Task: estimate the r2SCAN result for IrPd2Al4 (Cmmm).
Answer: volume of the conventional unit cell (14 atoms) 213.1 Å³

Task: estimate the r2SCAN result for AuCu3-type YSn₃ (Pm-3m).
Answer: volume of the conventional unit cell (Z = 1) 103.5 Å³

Q: What does r2SCAN give for Al4N2PAs (Cm)?
A: The volume of the conventional unit cell is 247.2 Å³ and the number of formula units Z is 2.

Task: estimate the r2SCAN result for spinel CdCr₂S₄.
Answer: volume of the conventional unit cell (56 atoms) 1088 Å³

Q: What does PBEsol give for NaAuF₆ (R-3)?
A: The volume of the conventional unit cell (hexagonal axes, 24 atoms) is 331.0 Å³.

Task: estimate the HSE06 result for Co₆Fe₃Al₂In (Immm).
Answer: volume of the conventional unit cell (24 atoms) 298.8 Å³ and volume per atom 12.45 Å³

Task: estimate the PBE0 result for spinel HgCr₂Se₄.
Answer: volume of the conventional unit cell (Z = 8) 1267 Å³

Q: What does MACE-MPA-0 (machine-learned potential) give for HfNbO₄ (C2/m)?
A: The volume of the conventional unit cell is 326.4 Å³ and the number of formula units Z is 4.

Task: estimate the PBEsol+D3 result for CaAu₂AgZn₂ (P-3m1).
Answer: volume of the conventional unit cell (Z = 1) 106.0 Å³

Q: What does MACE-MPA-0 (machine-learned potential) give for BaSrCrSnO₆ (F-43m)?
A: The volume of the conventional unit cell is 529.7 Å³ and the number of formula units Z is 4.

Task: estimate the SevenNet-0 (machine-learned potential) result for Cd₄MgS₃TeSe (Cm).
Answer: volume of the conventional unit cell (20 atoms) 563.3 Å³ and volume per atom 28.16 Å³

Q: What does r2SCAN+rVV10 give for rock-salt CaS (Fm-3m)?
A: The volume of the conventional unit cell is 183.2 Å³, the number of atoms in the cell is 8 and the volume per atom is 22.90 Å³.

Task: estimate the N12 result for Sr₃Se₂Te (P-3m1).
Answer: volume of the conventional unit cell 192.5 Å³ and number of formula units Z 1

Task: estimate the PBEsol result for ZnGa2SiP4 (I-42m).
Answer: volume of the conventional unit cell (Z = 2) 310.4 Å³

Q: What does r2SCAN give for Li₃NbO₃ (Pmn2₁)?
A: The volume of the conventional unit cell is 406.1 Å³ and the number of atoms in the cell is 42.

Task: estimate the rigid-ion Morse (force field) result for Sn4SiGe3O16 (Immm).
Answer: volume of the conventional unit cell 503.9 Å³ and number of formula units Z 2

Q: What does r2SCAN give for Cs₂Na₂Mg₄As₃P (I4mm)?
A: The volume of the conventional unit cell (24 atoms) is 688.5 Å³.

Task: estimate the MACE-MPA-0 (machine-learned potential) result for Hf₃Co₂Ir₂Si₅ (Pmm2).
Answer: volume of the conventional unit cell 197.7 Å³, number of atoms in the cell 12 and volume per atom 16.47 Å³

Task: estimate the HSE06 result for Ta₇Fe (Im-3m).
Answer: volume of the conventional unit cell 273.3 Å³, number of atoms in the cell 16 and volume per atom 17.08 Å³

Task: estimate the r2SCAN result for K7In5Sb4O16 (P2).
Answer: volume of the conventional unit cell 561.6 Å³ and number of atoms in the cell 32

Task: estimate the PBEsol result for Co₂NBr (P3m1) (remark: doubtful).
Answer: volume of the conventional unit cell (4 atoms) 54.00 Å³ and volume per atom 13.50 Å³

Q: What does PBEsol give for InGaNAs (Pmn2₁)?
A: The volume of the conventional unit cell (Z = 2) is 148.6 Å³.

Task: estimate the r2SCAN result for Cd₄OF₆ (P4₂/nmc).
Answer: volume of the conventional unit cell 305.1 Å³ and number of formula units Z 2

Task: estimate the r2SCAN result for CaPd₃Pt₂ (P6/mmm).
Answer: volume of the conventional unit cell 107.9 Å³, number of atoms in the cell 6 and volume per atom 17.98 Å³

Q: What does PBEsol give for wurtzite GaAs?
A: The volume of the conventional unit cell (Z = 2) is 92.06 Å³.

Q: What does LDA give for α-Si₃N₄?
A: The volume of the conventional unit cell is 290.8 Å³ and the number of formula units Z is 4.

Q: What does MACE-MPA-0 (machine-learned potential) give for Ce₃SnO₈ (P4/mmm)?
A: The volume of the conventional unit cell is 156.7 Å³ and the number of formula units Z is 1.

Task: estimate the rVV10 result for LaAl (Cmcm).
Answer: volume of the conventional unit cell (Z = 8) 428.6 Å³

Q: What does TPSS give for InGa₅N₆ (Pm)?
A: The volume of the conventional unit cell (12 atoms) is 147.5 Å³.

Q: What does PET-OMat-S (machine-learned potential) give for HgZn₃SeTeS₂ (Pmm2)?
A: The volume of the conventional unit cell (8 atoms) is 197.9 Å³.

Q: What does SevenNet-0 (machine-learned potential) give for La4Cu2O (I4/mmm) (remark: doubtful: it relaxed to a cell whose proportions differ from the given one's by over 8%)?
A: The volume of the conventional unit cell is 361.9 Å³ and the number of formula units Z is 2.

Task: estimate the r2SCAN result for Sr₂MnO₃ (C2/m).
Answer: volume of the conventional unit cell 176.4 Å³ and number of atoms in the cell 12